Calculations on tetragonal Tl2VF5 (P4/mmm, #123) with r2SCAN yield a ρ of 6.07 g/cc and a decomposition energy ΔEd (compound minus competing phases) of 21 meV/atom. With r2SCAN, we obtain for monoclinic ZnAl2SiN4 (P21, #4) a ρ of 4.08 g/cc, a decomposition energy ΔEd (compound minus competing phases) of 18 meV/atom and an energy of cohesion of 5.35 eV per atom. With r2SCAN+rVV10, we obtain for monoclinic NbMo2Te6 (C2/m, #12) a ρ of 7.325 g/cc, a mean NN distance of 2.701 Å, a lattice parameter a of 15.50 Å, a b-axis length of 3.573 Å, a c-axis lattice parameter of 9.646 Å and a ∠(a, c) of the conventional cell of 117.0 deg. Calculations on Y5AlS4 (I4/m) with r2SCAN yield a ρ of 4.44 g/cc, a decomposition energy ΔEd (compound minus competing phases) of 34 meV/atom and an energy of cohesion of 5.48 eV per atom. With r2SCAN, we obtain for NaPdZn (I4/mmm) a ρ of 5.46 g/cc, a decomposition energy ΔEd (compound minus competing phases) of 150 meV/atom, an energy of cohesion of 2.46 eV per atom and a DOS at EF of 0.36 per eV per atom. Calculations on amorphous Al53Si47 oxynitride with 15% N with r2SCAN+rVV10 (remark: a learned potential made the glass) yield a mass density of 2.817 g/cc, a Young's modulus of elasticity of 130.946 GPa, a cation coordination number (mean) of 4.247, an average nearest-neighbor bond length of 1.748 Å and an energy of formation from the elements of -2.742 eV per atom. With r2SCAN, we obtain for monoclinic BaIrO3 (C2/c, #15) a ρ of 9.15 g/cc, a decomposition energy ΔEd (compound minus competing phases) of 36 meV/atom, an energy of cohesion of 5.33 eV per atom and a DOS at EF of 0.40 per eV per atom. Experiment gives it a density of 9.17 g/cm³ (6H, crystallographic density). Calculations on Co0.79P0.21 metallic glass with r2SCAN (remark: a learned potential made the glass) yield a mass density of 8.10 g/cc. Calculations on tetragonal ScZn2Sb (I4/mmm, #139) with r2SCAN yield a ρ of 6.386 g/cc, a mean NN distance of 2.822 Å, a lattice parameter a of 3.991 Å, a c-axis lattice parameter of 9.714 Å and a mean distance d_avg of the 12 nearest atoms from the Zn site of 3.036 Å. Calculations on hexagonal HfLiZn (P-6m2, #187) with PBEsol yield a ρ of 8.525 g/cc, a mean NN distance of 2.660 Å, a lattice parameter a of 4.517 Å, a c-axis lattice parameter of 2.764 Å and a mean distance d_avg of the 3 nearest atoms from the Li site of 2.608 Å. Calculations on tetragonal Mn2IrSi (I-4m2, #119) with r2SCAN yield a ρ of 10.38 g/cc, an energy of cohesion of 5.03 eV per atom and a DOS at EF of 0.461 per eV per atom. With r2SCAN, we obtain for hexagonal W5N6 (P63/mcm, #193) (no spin) a ρ of 14.41 g/cc, an energy of cohesion of 6.74 eV per atom and a DOS at EF of 0.07 per eV per atom.